{"formula": "SrTaSbO6", "sg": "P-31c", "case": "holes", "xc": "HSE06 + spin-orbit coupling", "remark": "The holes are so heavy that they may hop rather than move in bands, which the calculation assumes", "Seebeck coefficient at 300 K (doping 1e+18 per cm³) [μV/K]": 796, "Seebeck coefficient at 300 K (doping 1e+19 per cm³) [μV/K]": 598, "Seebeck coefficient at 300 K (doping 1e+20 per cm³) [μV/K]": 400, "Seebeck coefficient at 300 K (doping 1e+21 per cm³) [μV/K]": 208}
{"formula": "BaZnSbF", "sg": "No. 129", "case": "holes", "xc": "r2SCAN + spin-orbit coupling", "remark": "The undoped crystal's own electrons and holes change the coefficient by 10 μV/K or more up to 10²⁰ per cm³ at 300 K, up to 10²⁰ at 600 K and up to 10²¹ at 900 K, and the second set's often at heavier doping and lower temperature too. Those values, of which some even have their sign reversed, hang on the overlap, and on giving electrons and holes the same relaxation time. r2SCAN can close a real gap", "Seebeck coefficient at 300 K (doping 1e+19 per cm³) [μV/K]": -1, "Seebeck coefficient at 300 K (doping 1e+20 per cm³) [μV/K]": 40, "Seebeck coefficient at 300 K (doping 1e+21 per cm³) [μV/K]": 24}
{"formula": "AsOF3", "sg": "No. 1", "case": "n-type conduction", "xc": "r2SCAN + spin-orbit coupling", "Seebeck coefficient at 300 K (doping 1e+18 per cm³) [μV/K]": -458, "Seebeck coefficient at 300 K (doping 1e+19 per cm³) [μV/K]": -264, "Seebeck coefficient at 300 K (doping 1e+20 per cm³) [μV/K]": -100, "Seebeck coefficient at 300 K (doping 1e+21 per cm³) [μV/K]": -26}
{"formula": "Sb2Se3", "sg": "No. 12", "case": "n-type conduction", "xc": "HSE06 + spin-orbit coupling", "Seebeck coefficient at 300 K (doping 1e+18 per cm³) [μV/K]": -368, "Seebeck coefficient at 300 K (doping 1e+19 per cm³) [μV/K]": -198, "Seebeck coefficient at 300 K (doping 1e+20 per cm³) [μV/K]": -108, "Seebeck coefficient at 300 K (doping 1e+21 per cm³) [μV/K]": -19}
{"formula": "ordered Hg0.25Cd0.75Te", "sg": "No. 215", "case": "holes", "xc": "r2SCAN + spin-orbit coupling", "remark": "The undoped crystal's own electrons and holes change the coefficient by 10 μV/K or more up to 10¹⁸ per cm³ at 600 K and up to 10¹⁹ at 900 K, and the second set's often at heavier doping and lower temperature too. Those values, of which some even have their sign reversed, hang on the gap, and on giving electrons and holes the same relaxation time. r2SCAN usually makes a gap too narrow. HSE06 gives these bands a gap of 0.82 eV", "Seebeck coefficient at 300 K (doping 1e+18 per cm³) [μV/K]": 458, "Seebeck coefficient at 300 K (doping 1e+19 per cm³) [μV/K]": 264, "Seebeck coefficient at 300 K (doping 1e+20 per cm³) [μV/K]": 101, "Seebeck coefficient at 300 K (doping 1e+21 per cm³) [μV/K]": 30}
{"formula": "Ag3TaTe4", "sg": "No. 215", "case": "holes", "xc": "HSE06 + spin-orbit coupling", "Seebeck coefficient at 300 K (doping 1e+18 per cm³) [μV/K]": 468, "Seebeck coefficient at 300 K (doping 1e+19 per cm³) [μV/K]": 274, "Seebeck coefficient at 300 K (doping 1e+20 per cm³) [μV/K]": 114, "Seebeck coefficient at 300 K (doping 1e+21 per cm³) [μV/K]": 41}
{"formula": "BaP2", "sg": "No. 14", "case": "n-type conduction", "xc": "r2SCAN + spin-orbit coupling", "remark": "The undoped crystal's own electrons and holes change the coefficient by 10 μV/K or more up to 10¹⁹ per cm³ at 900 K, and the second set's often at heavier doping and lower temperature too. Those values hang on the gap, and on giving electrons and holes the same relaxation time. r2SCAN usually makes a gap too narrow. HSE06 gives these bands a gap of 1.12 eV", "Seebeck coefficient at 300 K (doping 1e+18 per cm³) [μV/K]": -425, "Seebeck coefficient at 300 K (doping 1e+19 per cm³) [μV/K]": -233, "Seebeck coefficient at 300 K (doping 1e+20 per cm³) [μV/K]": -80, "Seebeck coefficient at 300 K (doping 1e+21 per cm³) [μV/K]": -44}
{"formula": "CaInAlF6", "sg": "P312", "case": "holes", "xc": "HSE06 + spin-orbit coupling", "Seebeck coefficient at 300 K (doping 1e+18 per cm³) [μV/K]": 644, "Seebeck coefficient at 300 K (doping 1e+19 per cm³) [μV/K]": 446, "Seebeck coefficient at 300 K (doping 1e+20 per cm³) [μV/K]": 255, "Seebeck coefficient at 300 K (doping 1e+21 per cm³) [μV/K]": 107}
{"formula": "alpha-Bi2O3", "sg": "P21/c", "case": "holes", "xc": "HSE06 + spin-orbit coupling", "Seebeck coefficient at 300 K (doping 1e+18 per cm³) [μV/K]": 579, "Seebeck coefficient at 300 K (doping 1e+19 per cm³) [μV/K]": 382, "Seebeck coefficient at 300 K (doping 1e+20 per cm³) [μV/K]": 193, "Seebeck coefficient at 300 K (doping 1e+21 per cm³) [μV/K]": 66}
{"formula": "MgSnSb2", "sg": "I-42d", "case": "electrons", "xc": "r2SCAN + spin-orbit coupling", "remark": "The undoped crystal's own electrons and holes change the coefficient by 10 μV/K or more up to 10¹⁸ per cm³ at 900 K, and the second set's often at heavier doping and lower temperature too. Those values hang on the gap, and on giving electrons and holes the same relaxation time. r2SCAN usually makes a gap too narrow. HSE06 gives these bands a gap of 0.85 eV", "Seebeck coefficient at 300 K (doping 1e+18 per cm³) [μV/K]": -277, "Seebeck coefficient at 300 K (doping 1e+19 per cm³) [μV/K]": -176, "Seebeck coefficient at 300 K (doping 1e+20 per cm³) [μV/K]": -104, "Seebeck coefficient at 300 K (doping 1e+21 per cm³) [μV/K]": -45}
{"formula": "BaY2O4", "sg": "Cmcm", "case": "electrons", "xc": "r2SCAN + spin-orbit coupling", "Seebeck coefficient at 300 K (doping 1e+18 per cm³) [μV/K]": -441, "Seebeck coefficient at 300 K (doping 1e+19 per cm³) [μV/K]": -248, "Seebeck coefficient at 300 K (doping 1e+20 per cm³) [μV/K]": -89}
{"formula": "Ga4As3P", "sg": "P-43m", "case": "electrons", "xc": "HSE06 + spin-orbit coupling", "Seebeck coefficient at 300 K (doping 1e+18 per cm³) [μV/K]": -187, "Seebeck coefficient at 300 K (doping 1e+19 per cm³) [μV/K]": -94, "Seebeck coefficient at 300 K (doping 1e+20 per cm³) [μV/K]": -98}
{"formula": "MgAlO(PO4)", "sg": "No. 14", "case": "n-type conduction", "xc": "r2SCAN + spin-orbit coupling", "Seebeck coefficient at 300 K (doping 1e+18 per cm³) [μV/K]": -401, "Seebeck coefficient at 300 K (doping 1e+19 per cm³) [μV/K]": -211, "Seebeck coefficient at 300 K (doping 1e+20 per cm³) [μV/K]": -66}
{"formula": "Ba6TeSe3S2", "sg": "No. 12", "case": "n-type conduction", "xc": "HSE06 + spin-orbit coupling", "Seebeck coefficient at 300 K (doping 1e+18 per cm³) [μV/K]": -492, "Seebeck coefficient at 300 K (doping 1e+19 per cm³) [μV/K]": -297, "Seebeck coefficient at 300 K (doping 1e+20 per cm³) [μV/K]": -124, "Seebeck coefficient at 300 K (doping 1e+21 per cm³) [μV/K]": -29}
{"formula": "YMoN3", "sg": "No. 15", "case": "n-type conduction", "xc": "r2SCAN + spin-orbit coupling", "Seebeck coefficient at 300 K (doping 1e+18 per cm³) [μV/K]": -636, "Seebeck coefficient at 300 K (doping 1e+19 per cm³) [μV/K]": -439, "Seebeck coefficient at 300 K (doping 1e+20 per cm³) [μV/K]": -251, "Seebeck coefficient at 300 K (doping 1e+21 per cm³) [μV/K]": -103}
{"formula": "DySb", "sg": "No. 225", "case": "n-type conduction", "xc": "HSE06", "Seebeck coefficient at 300 K (doping 1e+18 per cm³) [μV/K]": -4, "Seebeck coefficient at 300 K (doping 1e+19 per cm³) [μV/K]": -4, "Seebeck coefficient at 300 K (doping 1e+20 per cm³) [μV/K]": -5, "Seebeck coefficient at 300 K (doping 1e+21 per cm³) [μV/K]": -8}
{"formula": "luneburgite Mg3[BPO4(OH)3]2·6H2O", "case": "holes", "xc": "HSE06 + spin-orbit coupling", "remark": "The holes are so heavy that they may hop rather than move in bands, which the calculation assumes", "Seebeck coefficient at 300 K (doping 1e+18 per cm³) [μV/K]": 747, "Seebeck coefficient at 300 K (doping 1e+19 per cm³) [μV/K]": 548, "Seebeck coefficient at 300 K (doping 1e+20 per cm³) [μV/K]": 351, "Seebeck coefficient at 300 K (doping 1e+21 per cm³) [μV/K]": 158}
{"formula": "Ba3SrMo4O16", "sg": "No. 1", "case": "holes", "xc": "r2SCAN + spin-orbit coupling", "remark": "The holes are so heavy that they may hop rather than move in bands, which the calculation assumes", "Seebeck coefficient at 300 K (doping 1e+18 per cm³) [μV/K]": 745, "Seebeck coefficient at 300 K (doping 1e+19 per cm³) [μV/K]": 546, "Seebeck coefficient at 300 K (doping 1e+20 per cm³) [μV/K]": 349, "Seebeck coefficient at 300 K (doping 1e+21 per cm³) [μV/K]": 160}
{"formula": "MgHgCd2Se4", "sg": "No. 121", "case": "n-type conduction", "xc": "r2SCAN + spin-orbit coupling", "Seebeck coefficient at 300 K (doping 1e+18 per cm³) [μV/K]": -225, "Seebeck coefficient at 300 K (doping 1e+19 per cm³) [μV/K]": -78, "Seebeck coefficient at 300 K (doping 1e+20 per cm³) [μV/K]": -23}
{"formula": "KAl(BH4)4", "sg": "No. 70", "case": "n-type conduction", "xc": "HSE06 + spin-orbit coupling", "Seebeck coefficient at 300 K (doping 1e+18 per cm³) [μV/K]": -626, "Seebeck coefficient at 300 K (doping 1e+19 per cm³) [μV/K]": -428, "Seebeck coefficient at 300 K (doping 1e+20 per cm³) [μV/K]": -236, "Seebeck coefficient at 300 K (doping 1e+21 per cm³) [μV/K]": -82}
{"formula": "SrGe2O5", "sg": "C2/c", "case": "electrons", "xc": "r2SCAN + spin-orbit coupling", "Seebeck coefficient at 300 K (doping 1e+18 per cm³) [μV/K]": -359, "Seebeck coefficient at 300 K (doping 1e+19 per cm³) [μV/K]": -173, "Seebeck coefficient at 300 K (doping 1e+20 per cm³) [μV/K]": -50}
{"formula": "In3SbS6", "sg": "P21/m", "case": "electrons", "xc": "r2SCAN + spin-orbit coupling", "Seebeck coefficient at 300 K (doping 1e+18 per cm³) [μV/K]": -561, "Seebeck coefficient at 300 K (doping 1e+19 per cm³) [μV/K]": -364, "Seebeck coefficient at 300 K (doping 1e+20 per cm³) [μV/K]": -175, "Seebeck coefficient at 300 K (doping 1e+21 per cm³) [μV/K]": -52}
{"formula": "Hg2CdS3", "sg": "Cc", "case": "holes", "xc": "HSE06 + spin-orbit coupling", "Seebeck coefficient at 300 K (doping 1e+18 per cm³) [μV/K]": 576, "Seebeck coefficient at 300 K (doping 1e+19 per cm³) [μV/K]": 378, "Seebeck coefficient at 300 K (doping 1e+20 per cm³) [μV/K]": 188, "Seebeck coefficient at 300 K (doping 1e+21 per cm³) [μV/K]": 56}
{"formula": "RbZn2(BO3)Cl2", "sg": "No. 155", "case": "n-type conduction", "xc": "r2SCAN + spin-orbit coupling", "Seebeck coefficient at 300 K (doping 1e+18 per cm³) [μV/K]": -403, "Seebeck coefficient at 300 K (doping 1e+19 per cm³) [μV/K]": -212, "Seebeck coefficient at 300 K (doping 1e+20 per cm³) [μV/K]": -68}